Calculated properties

A15 Ti3Sb; DFT-PBE; conventional cell volume (Z = 2) 142.0 Å³
NaCdPbSb [F-43m]; vdW-DF3-opt2; conventional cell volume 450.3 Å³; number of atoms in the cell 16
CaWO3 [R-3c, no. 167]; DFT-PBEsol; volume of the conventional unit cell (hexagonal axes, 30 atoms) 352.7 Å³
CsOH·4H2O [Amm2, no. 38]; r2SCAN+rVV10; unit cell volume 273.6 Å³; number of formula units Z 2
BaCa5Sr3Mg3 [Cmm2]; DFT-r2SCAN; unit-cell volume (24 atoms) 1012 Å³
InGaAl3Sb5 [Imm2, no. 44]; PET-MAD-S 1.6 (machine-learned potential); cell volume V 609.0 Å³; number of formula units Z 2
Mn3Co [Pm-3m, no. 221]; r2SCAN+rVV10 (remark: doubtful); unit cell volume (4 atoms) 40.69 Å³
Cs3CdH5 [I4/mcm, no. 140]; DFT-r2SCAN; unit cell volume 891.2 Å³; number of formula units Z 4
CsPt3Pb4 [R-3m, no. 166]; DFT-r2SCAN; unit cell volume (hexagonal axes) 1554 Å³; number of atoms in the cell 48
BaMnRuP2 [I-4m2, no. 119]; DFT-r2SCAN; unit cell volume (Z = 2) 196.9 Å³; volume per atom 19.69 Å³
Zr3Te [P4_2/n, no. 86]; DFT-r2SCAN; volume of the conventional unit cell (32 atoms) 732.8 Å³
LaLu3Pd2 [P4/mmm, no. 123]; DFT-r2SCAN; conventional cell volume (6 atoms) 147.5 Å³; volume per atom 24.58 Å³
Nb2WMoO8 [Cmmm, no. 65]; SevenNet-0 (machine-learned potential) (remark: doubtful: it relaxed to a cell whose proportions differ from the given one's by over 8%); unit cell volume 298.3 Å³; number of formula units Z 2
Cu4Co3Ni [P4/mmm, no. 123]; MACE-MPA-0 (machine-learned potential); unit cell volume 91.60 Å³; number of atoms in the cell 8
ordered PbZr0.5Ti0.5O3 [P4/mmm, no. 123]; DFT-r2SCAN; cell volume (10 atoms) 133.7 Å³; volume per atom 13.37 Å³
LiCa2AuP2 [Pnma, no. 62]; DFT-r2SCAN; unit cell volume (Z = 4) 481.4 Å³